First-principles data

Calculations on Sc4Mo2Ga3C3 (space group C2/c) with DFT-r2SCAN yield an electrons per atom (filled shells, Ga 4p) of 2.3, a band centre from the Fermi level (filled shells, Ga 4p) of -2.51 eV, an electrons per atom (filled shells, C 2p) of 3.3 and a band centre from the Fermi level (filled shells, C 2p) of -3.44 eV.
With r2SCAN+rVV10, we obtain for K4CdP2 (space group R-3m) an electrons per atom (filled shells, K 3p) of 6.0, a band centre from the valence band top (filled shells, K 3p) of -14.33 eV, an electrons per atom (filled shells, Cd 4d) of 9.9, a band centre from the valence band top (filled shells, Cd 4d) of -8.41 eV, an electrons per atom (filled shells, P 3p) of 4.7 and a band centre from the valence band top (filled shells, P 3p) of -0.77 eV.
Calculations on Ba5Eu8Zn4O21 (space group I4/m) with DFT-r2SCAN yield an electrons per atom (filled shells, Zn 3d) of 9.9, a band centre from the valence band top (filled shells, Zn 3d) of -5.26 eV, an electrons per atom (filled shells, O 2p) of 5.0 and a band centre from the valence band top (filled shells, O 2p) of -2.16 eV.
Calculations on Ag5F8 (space group C2/m) with DFT-r2SCAN yield an electrons per atom (filled shells, Ag 4d) of 9.5, a band centre from the Fermi level (filled shells, Ag 4d) of -2.29 eV, an electrons per atom (filled shells, F 2p) of 5.7 and a band centre from the Fermi level (filled shells, F 2p) of -3.93 eV.
With DFT-r2SCAN, we obtain for Y6Rh5Zn (space group Immm) an electrons per atom (filled shells, Y 4d) of 2.1, a band centre from the Fermi level (filled shells, Y 4d) of -2.36 eV, an electrons per atom (filled shells, Rh 4d) of 8.4, a band centre from the Fermi level (filled shells, Rh 4d) of -2.41 eV, an electrons per atom (filled shells, Zn 3d) of 9.9 and a band centre from the Fermi level (filled shells, Zn 3d) of -7.50 eV.
Calculations on YMg2Pd9 (space group P4/mmm) with DFT-r2SCAN yield an electrons per atom (filled shells, Y 4d) of 2.0, a band centre from the Fermi level (filled shells, Y 4d) of -2.86 eV, an electrons per atom (filled shells, Pd 4d) of 9.4 and a band centre from the Fermi level (filled shells, Pd 4d) of -2.55 eV.
Calculations on SrYPd4In2 (space group P-6m2) with DFT-r2SCAN yield an electrons per atom (filled shells, In 5p) of 2.2 and a band centre from the Fermi level (filled shells, In 5p) of -2.70 eV.
With DFT-r2SCAN, we obtain for MgVCo2 (space group P4/mmm) an electrons per atom (filled shells, V 3d) of 4.0, a band centre from the Fermi level (filled shells, V 3d) of -2.52 eV, an electrons per atom (filled shells, Co 3d) of 7.9 and a band centre from the Fermi level (filled shells, Co 3d) of -2.25 eV.
Calculations on Ti3Mo2Pt (space group Cmmm) with DFT-r2SCAN yield an electrons per atom (filled shells, Ti 3d) of 2.8, a band centre from the Fermi level (filled shells, Ti 3d) of -1.78 eV, an electrons per atom (filled shells, Mo 4d) of 5.5, a band centre from the Fermi level (filled shells, Mo 4d) of -1.80 eV, an electrons per atom (filled shells, Pt 5d) of 8.8 and a band centre from the Fermi level (filled shells, Pt 5d) of -4.34 eV.
With r2SCAN+U, we obtain for SrCuZnF6 (space group C2) an electrons per atom (filled shells, Cu 3d) of 9.1, a band centre from the valence band top (filled shells, Cu 3d) of -2.94 eV, an electrons per atom (filled shells, Zn 3d) of 10, a band centre from the valence band top (filled shells, Zn 3d) of -3.25 eV, an electrons per atom (filled shells, F 2p) of 5.8 and a band centre from the valence band top (filled shells, F 2p) of -2.99 eV.
With DFT-r2SCAN, we obtain for Sc5Ag (space group Cm) an electrons per atom (filled shells, Sc 3d) of 1.9, a band centre from the Fermi level (filled shells, Sc 3d) of -0.96 eV, an electrons per atom (filled shells, Ag 4d) of 9.7 and a band centre from the Fermi level (filled shells, Ag 4d) of -5.24 eV.
With DFT-r2SCAN, we obtain for CaPd4In6 (space group I-42m) an electrons per atom (filled shells, Pd 4d) of 9.3, a band centre from the Fermi level (filled shells, Pd 4d) of -3.25 eV, an electrons per atom (filled shells, In 5s) of 1.2, a band centre from the Fermi level (filled shells, In 5s) of -5.34 eV, an electrons per atom (filled shells, In 5p) of 2.0 and a band centre from the Fermi level (filled shells, In 5p) of -2.75 eV.
With r2SCAN+U, we obtain for Mn3O4 (space group I41/amd) an electrons per atom (filled shells, Mn 3d) of 5.0, a band centre from the valence band top (filled shells, Mn 3d) of -3.29 eV, an electrons per atom (filled shells, O 2p) of 5.1 and a band centre from the valence band top (filled shells, O 2p) of -3.82 eV.
Calculations on Tl3AcBi2Te6 (space group C2/m) with r2SCAN+rVV10 yield an electrons per atom (filled shells, Tl 6s) of 1.9, a band centre from the valence band top (filled shells, Tl 6s) of -4.80 eV, an electrons per atom (filled shells, Tl 6p) of 1.1, an electrons per atom (filled shells, Bi 6s) of 2.0, a band centre from the valence band top (filled shells, Bi 6s) of -10.76 eV and an electrons per atom (filled shells, Bi 6p) of 2.5.
Calculations on C15H14N2O2 (space group Pc) with r2SCAN+rVV10 yield an electrons per atom (filled shells, C 2p) of 2.7, a band centre from the valence band top (filled shells, C 2p) of -5.17 eV, an electrons per atom (filled shells, H 1s) of 0.7, a band centre from the valence band top (filled shells, H 1s) of -5.70 eV, an electrons per atom (filled shells, O 2p) of 4.6 and a band centre from the valence band top (filled shells, O 2p) of -4.27 eV.
Calculations on K2PuW3O12 (space group R-3m) with r2SCAN+U yield an electrons per atom (filled shells, W 5d) of 2.9, a band centre from the valence band top (filled shells, W 5d) of -4.93 eV, an electrons per atom (filled shells, O 2p) of 4.8 and a band centre from the valence band top (filled shells, O 2p) of -3.05 eV.
With DFT-r2SCAN, we obtain for Y4FeBi (space group C2/c) an electrons per atom (filled shells, Y 4d) of 2.1, a band centre from the Fermi level (filled shells, Y 4d) of -1.50 eV, an electrons per atom (filled shells, Fe 3d) of 6.7, a band centre from the Fermi level (filled shells, Fe 3d) of -2.46 eV, an electrons per atom (filled shells, Bi 6s) of 1.6 and a band centre from the Fermi level (filled shells, Bi 6s) of -11.33 eV.
Calculations on TiFeGe (space group P-62m) with DFT-r2SCAN yield an electrons per atom (filled shells, Ge 4p) of 3.3 and a band centre from the Fermi level (filled shells, Ge 4p) of -3.58 eV.
Calculations on RbKMnCl4 (space group P2_1/m) with r2SCAN+U+rVV10 yield an electrons per atom (filled shells, Rb 4p) of 6.0, a band centre from the valence band top (filled shells, Rb 4p) of -9.27 eV, an electrons per atom (filled shells, K 3p) of 6.0, a band centre from the valence band top (filled shells, K 3p) of -12.02 eV, an electrons per atom (filled shells, Mn 3d) of 5.2 and a band centre from the valence band top (filled shells, Mn 3d) of -2.50 eV.
With DFT-r2SCAN, we obtain for Rb5LaMo4O16 (space group P2/m) an electrons per atom (filled shells, Rb 4p) of 6.0, a band centre from the valence band top (filled shells, Rb 4p) of -8.21 eV, an electrons per atom (filled shells, La 5d) of 1.0, a band centre from the valence band top (filled shells, La 5d) of -2.58 eV, an electrons per atom (filled shells, La 4f) of 0.2 and a band centre from the valence band top (filled shells, La 4f) of -1.50 eV.
Calculations on Hf2MnFe (space group Fm-3m) with DFT-r2SCAN yield an electrons per atom (filled shells, Hf 5d) of 3.2, a band centre from the Fermi level (filled shells, Hf 5d) of -2.15 eV, an electrons per atom (filled shells, Mn 3d) of 5.6, a band centre from the Fermi level (filled shells, Mn 3d) of -2.78 eV, an electrons per atom (filled shells, Fe 3d) of 6.8 and a band centre from the Fermi level (filled shells, Fe 3d) of -2.01 eV.
Calculations on Ti2AsN (space group R3m) with DFT-r2SCAN yield an electrons per atom (filled shells, Ti 3d) of 2.8, a band centre from the Fermi level (filled shells, Ti 3d) of -2.82 eV, an electrons per atom (filled shells, As 4s) of 1.6, a band centre from the Fermi level (filled shells, As 4s) of -11.61 eV, an electrons per atom (filled shells, As 4p) of 3.7 and a band centre from the Fermi level (filled shells, As 4p) of -3.60 eV.
With DFT-r2SCAN, we obtain for VRhPt (space group C2/m) an electrons per atom (filled shells, V 3d) of 3.8, a band centre from the Fermi level (filled shells, V 3d) of -2.36 eV, an electrons per atom (filled shells, Rh 4d) of 8.2, a band centre from the Fermi level (filled shells, Rh 4d) of -3.08 eV, an electrons per atom (filled shells, Pt 5d) of 8.9 and a band centre from the Fermi level (filled shells, Pt 5d) of -4.05 eV.
Calculations on La3Y2NbN6 (space group C2/m) with DFT-r2SCAN yield an electrons per atom (filled shells, Nb 4d) of 3.0, a band centre from the Fermi level (filled shells, Nb 4d) of -4.01 eV, an electrons per atom (filled shells, N 2p) of 4.0 and a band centre from the Fermi level (filled shells, N 2p) of -3.30 eV.